r²SCAN gives hexagonal GaO2Pd [P6_3/mmc, no. 194] a r2SCAN electron-phonon resistivity at 300 K in the lowest-resistivity direction of 3.99 μΩ·cm, a r2SCAN electrical resistivity anisotropy ratio (max/min) of 19.58, an electrical resistivity due to phonon scattering at 77 K, calculated with Ziman's formula and the r2SCAN functional of 0.91 μΩ·cm, a phonon-limited temperature coefficient of resistivity α (r2SCAN, 300 K) of 0.394 % per K, an electron transport lifetime τtr at 300 K (Drude model, r2SCAN) of 55.5 fs and a ħω_p (r²SCAN) of 3.89 eV.